Computed values

Task: estimate the r2SCAN+D3(BJ) result for a sheet of monoclinic Mo3ReS10W in Cm (2L).
Answer: cleavage energy 0.48 J/m2

Task: estimate the r2SCAN+D3(BJ) result for a sheet of HfSn2S3Se3 in R3 (2 layers).
Answer: cleavage energy 0.30 J/m2

Task: estimate the HSE06+D3 result for a sheet of trigonal AlGaSSe in P3m1 (1 monolayer).
Answer: cleavage energy 0.20 J/m2

Task: estimate the HSE06+D3 result for a sheet of GaTeSiAs in P3m1 (4 layers).
Answer: cleavage energy 0.23 J/m2

Task: estimate the HSE06+D3 result for a sheet of trigonal Al2Br3P3Si2 in P31m (3L).
Answer: cleavage energy 0.16 J/m2

Task: estimate the r2SCAN+D3(BJ) result for a sheet of monoclinic GaIn5S3Se3 in Cm (2L).
Answer: cleavage energy 0.27 J/m2

Task: estimate the PET-MAD-S 1.6+D3(BJ) (machine-learned potential) result for a sheet of monoclinic CaPS3 in C2/m (2L).
Answer: cleavage energy 0.24 J/m2

Q: What does r2SCAN+D3(BJ) give for a sheet of monoclinic Te6V2Zr in C2/m (1 monolayer)?
A: The cleavage energy is 0.40 J/m2.